First-principles data

1. Y2ScZr3N6 [#12]: r2SCAN optical dielectric constant (real part, 633 nm) -4.1, imaginary relative permittivity (2nk) at 633 nm 1.0
2. Ni9Ga2Te [P4/mmm]: r2SCAN optical dielectric constant (real part, 633 nm) -13, imaginary relative permittivity (2nk) at 633 nm 27
3. Zr3Ru2Ag [#123]: r2SCAN optical dielectric constant (real part, 633 nm) -0.93, imaginary relative permittivity (2nk) at 633 nm 21
4. NbRuIrPt [#47]: r2SCAN optical dielectric constant (real part, 633 nm) 15, imaginary relative permittivity (2nk) at 633 nm 52
5. PdSb4 [#14]: r2SCAN+rVV10 optical dielectric constant (real part, 633 nm) 1.4, imaginary relative permittivity (2nk) at 633 nm 25
6. Mg5Pt4Sn [#123]: r2SCAN optical dielectric constant (real part, 633 nm) -18, imaginary relative permittivity (2nk) at 633 nm 19
7. Zn5Ga2 [#139]: r2SCAN optical dielectric constant (real part, 633 nm) -42, imaginary relative permittivity (2nk) at 633 nm 23
8. Mg2Rh3As [#166]: r2SCAN optical dielectric constant (real part, 633 nm) -5.5, imaginary relative permittivity (2nk) at 633 nm 26
9. Pd3Au2Zn [#65]: r2SCAN optical dielectric constant (real part, 633 nm) -8.4, imaginary relative permittivity (2nk) at 633 nm 18
10. Th2Al2Se [#166]: r2SCAN+rVV10 optical dielectric constant (real part, 633 nm) -2.3, imaginary relative permittivity (2nk) at 633 nm 14
11. Ca3Ni2Ge8 [Cmmm]: r2SCAN optical dielectric constant (real part, 633 nm) -2.2, imaginary relative permittivity (2nk) at 633 nm 24
12. AgIrTe4 [#10]: r2SCAN+rVV10 optical dielectric constant (real part, 633 nm) 3.0, imaginary relative permittivity (2nk) at 633 nm 17
13. TiCoPtGa [#216]: r2SCAN optical dielectric constant (real part, 633 nm) 23, imaginary relative permittivity (2nk) at 633 nm 19
14. Sr2Zn2In [#65]: r2SCAN optical dielectric constant (real part, 633 nm) -6.3, imaginary relative permittivity (2nk) at 633 nm 8.0
15. LaMg2P2 [#164]: r2SCAN optical dielectric constant (real part, 633 nm) 6.2, imaginary relative permittivity (2nk) at 633 nm 2.5
16. Ba3Pt2Sb3 [Cmcm]: r2SCAN+rVV10 optical dielectric constant (real part, 633 nm) 6.7, imaginary relative permittivity (2nk) at 633 nm 7.2